| Compound | Symmetry | System | Functional | Bulk elastic modulus [GPa] | measured |
|---|---|---|---|---|---|
| Mn3NiZnB4 | Imm2 | - | r2SCAN | 192 | - |
| cubic Sc3ZnC | Pm-3m | - | PBEsol | 99 | - |
| trigonal AlBNP | P3m1 | uniaxial strain ∥ [1-100]: -0.5% | PBEsol | 174 | - |
| tetragonal ZrCo4P2 | P4_2/mnm | spin polarisation off | r2SCAN | 241 | - |
| tetragonal ZrVW | P-4m2 | - | PBE | 177 | - |
| tetragonal WMo2 | I4/mmm | - | EAM (force field) | 300 | - |
| trigonal RuIrPtCu | P3m1 | - | PET-MAD-S 1.6 (machine-learned potential) | 236 | - |
| hexagonal ScIr3B2 | P6/mmm | - | r2SCAN | 273 | - |
| rhombohedral Ti4Au4N3 | R-3m | - | r2SCAN | 192 | - |
| NbN2 | I4/mcm | - | r2SCAN | 339 | - |
| NaMnO2 | R-3 | - | r2SCAN+U | 104 | - |
| Au | Fm-3m | - | PBE | 146 | bulk modulus 167 GPa |
| NiAs-type SnCu | P63/mmc | - | PBEsol | 92 | - |
| Mg4NiAg3Sb4 | P-43m | - | PBEsol | 72 | - |
| tetragonal Ta3HfC4 | I4/mmm | - | PBEsol | 322 | - |
| B1 TaC | - | at p = 6 GPa | PET-OMAD-S (machine-learned potential) | 331 | TaC (Fm-3m) at ambient pressure: bulk modulus 330 GPa (298 K, isothermal) |